DFT results

C3H9ClSn (P21/m) by HSE06+D3 -> unit cell volume 339.0 Å³, number of formula units Z 2
SrCrO(BO3) (Pnma) by r2SCAN+U -> unit-cell volume 323.7 Å³, number of atoms in the cell 28
La4Rh4Ge3 (C2/c) by r2SCAN -> unit cell volume (Z = 4) 942.9 Å³
TaW (P4/nmm) by PBE -> cell volume V 68.28 Å³, number of formula units Z 2
Y2O2Se (yttrium oxyselenide) (P-3m1) by HSE06 -> cell volume (5 atoms) 85.95 Å³, volume per atom 17.19 Å³
K2NiF4-type strontium orthostannate (I4/mmm) by PET-OMat-S (machine-learned potential) -> cell volume (14 atoms) 215.2 Å³, volume per atom 15.37 Å³
NaAuSe (Pmma) by r2SCAN -> unit cell volume 156.1 Å³, number of formula units Z 2
pyrite-type SiP2 (Pa-3) by r2SCAN -> unit-cell volume (12 atoms) 187.7 Å³, volume per atom 15.64 Å³
AgAu3Sn4Sb4 (P-43m) by AM05 -> volume of the conventional unit cell (12 atoms) 304.9 Å³
BaSrZnP2 (Cmc21) by r2SCAN+rVV10 -> volume of the conventional unit cell 559.6 Å³, number of atoms in the cell 20, volume per atom 27.98 Å³
Sn2S3 (tin sesquisulfide) (C2/m) by LDA -> conventional cell volume (10 atoms) 219.2 Å³
GaB4Sb3P2 (R3m) by r2SCAN -> unit cell volume (hexagonal axes, Z = 3) 537.8 Å³
HfTaMn2 (Fm-3m) by r2SCAN -> unit cell volume 236.5 Å³, number of formula units Z 4
antifluorite Li2S (Fm-3m) by BEEF-vdW -> unit cell volume (12 atoms) 185.9 Å³
Ti3CO8 (P1) by HSE06 -> unit-cell volume 230.1 Å³, number of atoms in the cell 12, volume per atom 19.17 Å³
RhCuAl2 (P3m1) by r2SCAN -> volume of the unit cell 55.87 Å³, number of formula units Z 1
ScRhIn (Cmcm) by r2SCAN -> unit cell volume 225.8 Å³, number of atoms in the cell 12, volume per atom 18.82 Å³
LiMg2InTe4 (I-42m) by HSE06+D3 -> unit-cell volume (16 atoms) 505.9 Å³
InGa3Al2N6 (Cm) by MACE-MPA-0 (machine-learned potential) -> unit cell volume 287.3 Å³, number of formula units Z 2
Cs2Y2Hg2SeS5 (Amm2) by r2SCAN -> cell volume 712.6 Å³, number of formula units Z 2
Cu2CoSnTe4 (C2) by PET-OMat-S (machine-learned potential) -> cell volume V (Z = 2) 451.5 Å³, volume per atom 28.22 Å³
BaYCuSe3 (Cmcm) by PBEsol -> volume of the conventional unit cell (24 atoms) 594.6 Å³
MnBO3 (R-3) by PBEsol -> cell volume (hexagonal axes, Z = 6) 261.8 Å³, volume per atom 8.726 Å³
InGa3AsPSb2 (I212121) by HSE06 -> unit-cell volume 847.3 Å³, number of formula units Z 4, volume per atom 26.48 Å³
Mg2TiNbIr2Zn2 (P-4m2) by r2SCAN+SOC -> cell volume 123.0 Å³, number of formula units Z 1, volume per atom 15.37 Å³
Rb2HOBr (P21/m) by SevenNet-0 (machine-learned potential) -> cell volume (10 atoms) 278.8 Å³, volume per atom 27.88 Å³
RbNbO3 (rubidium niobate) (R3m) by MS-PBEl -> volume of the conventional unit cell (hexagonal axes) 215.9 Å³, number of atoms in the cell 15
CuZn3Ga (Cmcm) by PET-MAD-S 1.6 (machine-learned potential) -> unit-cell volume (20 atoms) 286.8 Å³
Ti2CuAl (P4/mmm) by EAM (force field) -> cell volume 128.3 Å³, number of atoms in the cell 8, volume per atom 16.03 Å³
Cs2MnI6 (Fm-3m) by SevenNet-l3i5 (machine-learned potential) -> cell volume V (Z = 4) 1611 Å³
Li2C2N2SeS (P1) by SevenNet-0 (machine-learned potential) -> unit cell volume 183.0 Å³, number of atoms in the cell 8
Nb2Mn (I4/mcm) by HSE06 -> volume of the unit cell 204.7 Å³, number of atoms in the cell 12, volume per atom 17.06 Å³